Calculated properties

Crystal & Space group & Functional & Remark & Result \\
\hline
monoclinic C$_7$H$_6$CuIN$_4$ & C2 & r2SCAN + spin-orbit coupling & The undoped crystal's own electrons and holes change the coefficient by 10 μV/K or more up to 10¹⁸ per cm³ at 900 K, and the second set's often at heavier doping and lower temperature too. Those values hang on the gap, and on giving electrons and holes the same relaxation time. r2SCAN usually makes a gap too narrow. HSE06 gives these bands a gap of 2.79 eV; The holes are so heavy that they may hop rather than move in bands, which the calculation assumes & undoped Seebeck coefficient (best conducting, 900 K) -823 μV/K; undoped Seebeck coefficient (second, 900 K) 839 μV/K; undoped Seebeck coefficient (third, 900 K) -783 μV/K \\
rhombohedral Cu$_3$NbTe$_3$S & R3m & r2SCAN + spin-orbit coupling & The undoped crystal's own electrons and holes change the coefficient by 10 μV/K or more up to 10¹⁸ per cm³ at 900 K, and the second set's often at heavier doping and lower temperature too. Those values hang on the gap, and on giving electrons and holes the same relaxation time. r2SCAN usually makes a gap too narrow. HSE06 gives these bands a gap of 1.39 eV & undoped Seebeck coefficient (600 K) 322 μV/K; undoped Seebeck coefficient (900 K) 236 μV/K \\
ScSeS & C2/m & HSE06 + spin-orbit coupling & - & undoped Seebeck coefficient (600 K) -66 μV/K; undoped Seebeck coefficient (900 K) -48 μV/K \\
BaMg3Sn2 & C2/m & r2SCAN + spin-orbit coupling & The undoped crystal's own electrons and holes change the coefficient by 10 μV/K or more up to 10²¹ per cm³ at 300 K, up to 10²¹ at 600 K and up to 10²¹ at 900 K, and the second set's often at heavier doping and lower temperature too. Those values hang on the overlap, and on giving electrons and holes the same relaxation time. r2SCAN can close a real gap. HSE06 gives these bands no gap & undoped Seebeck coefficient (best conducting, 300 K) 9 μV/K; undoped Seebeck coefficient (best conducting, 600 K) 17 μV/K; undoped Seebeck coefficient (best conducting, 900 K) 23 μV/K; undoped Seebeck coefficient (second, 300 K) 17 μV/K; undoped Seebeck coefficient (second, 600 K) 8 μV/K; undoped Seebeck coefficient (second, 900 K) -1 μV/K \\
K2NaGaAs2 & Ibam & r2SCAN + spin-orbit coupling & - & undoped Seebeck coefficient (a, 900 K) -406 μV/K; undoped Seebeck coefficient (b, 900 K) -845 μV/K; undoped Seebeck coefficient (c, 900 K) -727 μV/K \\
hexagonal HfBe$_5$ & P6/mmm & r2SCAN + spin-orbit coupling & The undoped crystal's own electrons and holes change the coefficient by 10 μV/K or more up to 10²¹ per cm³ at 300 K, up to 10²¹ at 600 K and up to 10²¹ at 900 K, and the second set's often at heavier doping and lower temperature too. Those values hang on the overlap, and on giving electrons and holes the same relaxation time. HSE06 gives these bands no gap & undoped Seebeck coefficient (a, 300 K) 10 μV/K; undoped Seebeck coefficient (a, 600 K) 15 μV/K; undoped Seebeck coefficient (a, 900 K) 16 μV/K; undoped Seebeck coefficient (c, 300 K) 10 μV/K; undoped Seebeck coefficient (c, 600 K) 17 μV/K; undoped Seebeck coefficient (c, 900 K) 19 μV/K \\
monoclinic AgGaTeSe & Cc & r2SCAN + spin-orbit coupling & The undoped crystal's own electrons and holes change the coefficient by 10 μV/K or more up to 10¹⁸ per cm³ at 900 K, and the second set's often at heavier doping and lower temperature too. Those values hang on the gap, and on giving electrons and holes the same relaxation time. r2SCAN usually makes a gap too narrow. HSE06 gives these bands a gap of 1.20 eV & undoped Seebeck coefficient (600 K) -417 μV/K; undoped Seebeck coefficient (900 K) -298 μV/K \\
LaSe2 & P4/nmm & r2SCAN + spin-orbit coupling & The undoped crystal's own electrons and holes change the coefficient by 10 μV/K or more up to 10²⁰ per cm³ at 300 K, up to 10²¹ at 600 K and up to 10²¹ at 900 K, and the second set's often at heavier doping and lower temperature too. Those values hang on the overlap, and on giving electrons and holes the same relaxation time. r2SCAN can close a real gap & undoped Seebeck coefficient (a, 600 K) 2 μV/K \\
Sr2CaBi2 & P-3m1 & HSE06 + spin-orbit coupling & - & undoped Seebeck coefficient (300 K) -196 μV/K; undoped Seebeck coefficient (600 K) -121 μV/K; undoped Seebeck coefficient (900 K) -95 μV/K \\
SrYCuTe3 & Cmcm & r2SCAN + spin-orbit coupling & The undoped crystal's own electrons and holes change the coefficient by 10 μV/K or more up to 10¹⁹ per cm³ at 900 K, and the second set's often at heavier doping and lower temperature too. Those values hang on the gap, and on giving electrons and holes the same relaxation time. r2SCAN usually makes a gap too narrow. HSE06 gives these bands a gap of 0.97 eV & undoped Seebeck coefficient (a, 600 K) -139 μV/K; undoped Seebeck coefficient (a, 900 K) -140 μV/K; undoped Seebeck coefficient (b, 600 K) -50 μV/K; undoped Seebeck coefficient (b, 900 K) -28 μV/K; undoped Seebeck coefficient (c, 600 K) 296 μV/K; undoped Seebeck coefficient (c, 900 K) 220 μV/K \\
tetragonal Pt$_5$TlAs & P4/mmm & r2SCAN + spin-orbit coupling & The undoped crystal's own electrons and holes change the coefficient by 10 μV/K or more up to 10²⁰ per cm³ at 300 K, up to 10²¹ at 600 K and up to 10²¹ at 900 K, and the second set's often at heavier doping and lower temperature too. Those values, of which some even have their sign reversed, hang on the overlap, and on giving electrons and holes the same relaxation time. r2SCAN can close a real gap. HSE06 gives these bands no gap & undoped Seebeck coefficient (300 K) -2 μV/K; undoped Seebeck coefficient (600 K) -4 μV/K; undoped Seebeck coefficient (900 K) -8 μV/K \\
orthorhombic Ca$_3$AlAs$_3$ & Pnma & r2SCAN + spin-orbit coupling & The undoped crystal's own electrons and holes change the coefficient by 10 μV/K or more up to 10¹⁸ per cm³ at 900 K, and the second set's often at heavier doping and lower temperature too. Those values hang on the gap, and on giving electrons and holes the same relaxation time. r2SCAN usually makes a gap too narrow. HSE06 gives these bands a gap of 1.26 eV & undoped Seebeck coefficient (a, 600 K) -353 μV/K; undoped Seebeck coefficient (a, 900 K) -316 μV/K; undoped Seebeck coefficient (b, 600 K) -604 μV/K; undoped Seebeck coefficient (b, 900 K) -473 μV/K; undoped Seebeck coefficient (c, 600 K) 150 μV/K; undoped Seebeck coefficient (c, 900 K) -24 μV/K \\
orthorhombic Rb$_7$Au$_5$O$_2$ & Immm & r2SCAN + spin-orbit coupling & The undoped crystal's own electrons and holes change the coefficient by 10 μV/K or more up to 10¹⁸ per cm³ at 600 K and up to 10²⁰ at 900 K, and the second set's often at heavier doping and lower temperature too. Those values, of which some even have their sign reversed, hang on the gap, and on giving electrons and holes the same relaxation time. r2SCAN usually makes a gap too narrow & undoped Seebeck coefficient (600 K) -574 μV/K; undoped Seebeck coefficient (900 K) -435 μV/K \\
NbGa3 & I4/mmm & HSE06 + spin-orbit coupling & - & undoped Seebeck coefficient (300 K) -7 μV/K; undoped Seebeck coefficient (600 K) -1 μV/K; undoped Seebeck coefficient (900 K) 6 μV/K \\
HgGaSbTe & R3m & HSE06 + spin-orbit coupling & - & undoped Seebeck coefficient (300 K) -61 μV/K; undoped Seebeck coefficient (600 K) -65 μV/K; undoped Seebeck coefficient (900 K) -68 μV/K \\
Pb2Se5 & P1 & HSE06 + spin-orbit coupling & - & undoped Seebeck coefficient (300 K) -327 μV/K; undoped Seebeck coefficient (600 K) -238 μV/K; undoped Seebeck coefficient (900 K) -197 μV/K \\
Ca3In2As4 & Pnnm & HSE06 + spin-orbit coupling & - & undoped Seebeck coefficient (600 K) -303 μV/K; undoped Seebeck coefficient (900 K) -204 μV/K \\
tetragonal Ag$_2$CdGeO$_4$ & I$\bar{4}$ & HSE06 + spin-orbit coupling & - & undoped Seebeck coefficient (a, 600 K) -388 μV/K; undoped Seebeck coefficient (a, 900 K) -296 μV/K; undoped Seebeck coefficient (c, 600 K) -672 μV/K; undoped Seebeck coefficient (c, 900 K) -479 μV/K \\
half-Heusler ScPtSb & - & r2SCAN + spin-orbit coupling & The undoped crystal's own electrons and holes change the coefficient by 10 μV/K or more up to 10¹⁸ per cm³ at 600 K and up to 10¹⁹ at 900 K, and the second set's often at heavier doping and lower temperature too. Those values hang on the gap, and on giving electrons and holes the same relaxation time. HSE06 gives these bands a gap of 0.79 eV & undoped Seebeck coefficient (300 K) 548 μV/K; undoped Seebeck coefficient (600 K) 244 μV/K; undoped Seebeck coefficient (900 K) 150 μV/K \\
hexagonal Li$_3$Zn$_2$Sn$_4$ & P6$_3$/mmc & HSE06 + spin-orbit coupling & - & undoped Seebeck coefficient (600 K) 13 μV/K; undoped Seebeck coefficient (900 K) 22 μV/K \\
tetragonal In$_2$Te$_2$Se & I4$_1$md & HSE06 + spin-orbit coupling & - & undoped Seebeck coefficient (a, 900 K) 170 μV/K; undoped Seebeck coefficient (c, 900 K) -699 μV/K \\
CuGa3As2Te2 & P-4m2 & r2SCAN + spin-orbit coupling & The undoped crystal's own electrons and holes change the coefficient by 10 μV/K or more up to 10¹⁹ per cm³ at 600 K and up to 10¹⁹ at 900 K, and the second set's often at heavier doping and lower temperature too. Those values, of which some even have their sign reversed, hang on the gap, and on giving electrons and holes the same relaxation time. r2SCAN usually makes a gap too narrow. HSE06 gives these bands a gap of 0.80 eV & undoped Seebeck coefficient (a, 300 K) -303 μV/K; undoped Seebeck coefficient (a, 600 K) -189 μV/K; undoped Seebeck coefficient (a, 900 K) -144 μV/K; undoped Seebeck coefficient (c, 300 K) -461 μV/K; undoped Seebeck coefficient (c, 600 K) -288 μV/K; undoped Seebeck coefficient (c, 900 K) -251 μV/K \\
monoclinic RhBr$_3$ & C2/m & r2SCAN + spin-orbit coupling & The undoped crystal's own electrons and holes change the coefficient by 10 μV/K or more up to 10¹⁸ per cm³ at 900 K, and the second set's often at heavier doping and lower temperature too. Those values hang on the gap, and on giving electrons and holes the same relaxation time. r2SCAN usually makes a gap too narrow. HSE06 gives these bands a gap of 2.49 eV & undoped Seebeck coefficient (best conducting, 900 K) -449 μV/K; undoped Seebeck coefficient (second, 900 K) 95 μV/K; undoped Seebeck coefficient (third, 900 K) -166 μV/K \\
orthorhombic YbIn$_2$Se$_4$ & Cccm & r2SCAN + spin-orbit coupling & The undoped crystal's own electrons and holes change the coefficient by 10 μV/K or more up to 10²¹ per cm³ at 300 K, up to 10²¹ at 600 K and up to 10²¹ at 900 K, and the second set's often at heavier doping and lower temperature too. Those values, of which some even have their sign reversed, hang on the overlap, and on giving electrons and holes the same relaxation time. r2SCAN can close a real gap. HSE06 gives these bands a gap of 0.88 eV; The holes are so heavy that they may hop rather than move in bands, which the calculation assumes & undoped Seebeck coefficient (300 K) -98 μV/K; undoped Seebeck coefficient (600 K) -76 μV/K; undoped Seebeck coefficient (900 K) -75 μV/K \\
monoclinic Cu$_2$HgGeTe$_2$Se$_2$ & C2 & r2SCAN + spin-orbit coupling & The undoped crystal's own electrons and holes change the coefficient by 10 μV/K or more up to 10¹⁹ per cm³ at 300 K, up to 10²⁰ at 600 K and up to 10²⁰ at 900 K, and the second set's often at heavier doping and lower temperature too. Those values, of which some even have their sign reversed, hang on the overlap, and on giving electrons and holes the same relaxation time. r2SCAN can close a real gap. HSE06 gives these bands a gap of 0.34 eV & undoped Seebeck coefficient (best conducting, 300 K) -23 μV/K; undoped Seebeck coefficient (best conducting, 600 K) -55 μV/K; undoped Seebeck coefficient (best conducting, 900 K) -67 μV/K; undoped Seebeck coefficient (second, 300 K) -75 μV/K; undoped Seebeck coefficient (second, 600 K) -75 μV/K; undoped Seebeck coefficient (second, 900 K) -68 μV/K \\
spinel Y$_2$ZnS$_4$ & - & r2SCAN + spin-orbit coupling & The undoped crystal's own electrons and holes change the coefficient by 10 μV/K or more up to 10¹⁸ per cm³ at 900 K, and the second set's often at heavier doping and lower temperature too. Those values hang on the gap, and on giving electrons and holes the same relaxation time. r2SCAN usually makes a gap too narrow. HSE06 gives these bands a gap of 1.61 eV & undoped Seebeck coefficient (600 K) -533 μV/K; undoped Seebeck coefficient (900 K) -354 μV/K \\
Pb3O4 & Pbam & r2SCAN + spin-orbit coupling & - & undoped Seebeck coefficient (a, 600 K) 301 μV/K; undoped Seebeck coefficient (a, 900 K) 197 μV/K; undoped Seebeck coefficient (b, 600 K) -272 μV/K; undoped Seebeck coefficient (b, 900 K) -161 μV/K; undoped Seebeck coefficient (c, 900 K) -91 μV/K \\
orthorhombic BaIrIn$_4$ & Pmma & HSE06 + spin-orbit coupling & - & undoped Seebeck coefficient (c, 300 K) 2 μV/K; undoped Seebeck coefficient (c, 600 K) 6 μV/K; undoped Seebeck coefficient (c, 900 K) 10 μV/K \\
orthorhombic BaYAuTe$_2$Se & Cmcm & HSE06 + spin-orbit coupling & - & undoped Seebeck coefficient (600 K) 177 μV/K; undoped Seebeck coefficient (900 K) 69 μV/K \\
LiBaGe2 & Pnma & HSE06 + spin-orbit coupling & - & undoped Seebeck coefficient (a, 300 K) 4 μV/K; undoped Seebeck coefficient (a, 600 K) 8 μV/K; undoped Seebeck coefficient (a, 900 K) 12 μV/K; undoped Seebeck coefficient (b, 300 K) -2 μV/K; undoped Seebeck coefficient (b, 600 K) -4 μV/K; undoped Seebeck coefficient (b, 900 K) -5 μV/K \\
full-Heusler Ba$_2$AuSb & - & HSE06 + spin-orbit coupling & - & undoped Seebeck coefficient (600 K) -146 μV/K; undoped Seebeck coefficient (900 K) -67 μV/K \\
GeAsSe & C2/m & r2SCAN + spin-orbit coupling & The undoped crystal's own electrons and holes change the coefficient by 10 μV/K or more up to 10¹⁸ per cm³ at 600 K and up to 10¹⁹ at 900 K, and the second set's often at heavier doping and lower temperature too. Those values, of which some even have their sign reversed, hang on the gap, and on giving electrons and holes the same relaxation time. r2SCAN usually makes a gap too narrow. HSE06 gives these bands a gap of 1.06 eV & undoped Seebeck coefficient (600 K) -87 μV/K; undoped Seebeck coefficient (900 K) -95 μV/K \\